Simulation summary

r2SCAN+rVV10 predicts that Cs$_8$Br$_3$Cl$_4$F (#12) has a distance to the next valence band of 0.00 eV.
r2SCAN+rVV10 predicts that C$_{13}$H$_{20}$O$_5$ (#4) has a distance to the next valence band of 0.00 eV.
r2SCAN+rVV10 predicts that RbZnScSe3 (Cmcm) has a distance to the next valence band of 0.05 eV.
r2SCAN+rVV10 predicts that Ba$_8$As$_4$OF$_2$ (#139) has a distance to the next valence band of 0.00 eV.
r2SCAN predicts that Ba$_4$Pt$_3$O$_9$ (#1) has a distance to the next valence band of 0.02 eV.
r2SCAN predicts that Ba$_2$IrH$_5$ (#107) has a distance to the next valence band of 2.28 eV.
r2SCAN+rVV10 predicts that C$_{32}$H$_{24}$N$_2$O$_2$ (#5) has a distance to the next valence band of 0.02 eV.
r2SCAN+rVV10 gives C$_{12}$H$_{20}$ClN$_5$ (#2) a distance to the next valence band of 0.00 eV.
r2SCAN predicts that LuZnPO (#166) has a distance to the next valence band of 0.00 eV.
r2SCAN predicts that LiMg2ScSe4 (P2/m) has a distance to the next valence band of 0.00 eV.
r2SCAN+rVV10 predicts that Ca$_2$YbAsCl$_3$ (#123) has a distance to the next valence band of 0.00 eV.
r2SCAN+rVV10 predicts that C9H7AgN2 (P2_1, No. 4) has a distance to the next valence band of 0.00 eV.
r2SCAN+rVV10 predicts that Ca$_2$MgBi$_2$ (#72) has a distance to the next valence band of 0.01 eV.
r2SCAN predicts that Ba$_2$RhNbO$_6$ (#225) has a distance to the next valence band of 0.00 eV.
r2SCAN gives ordered Cs1.5K0.5ZnSn (Pm) a distance to the next valence band of 0.54 eV.
r2SCAN+rVV10 predicts that CsSrVS4 (P21/m) has a distance to the next valence band of 0.09 eV.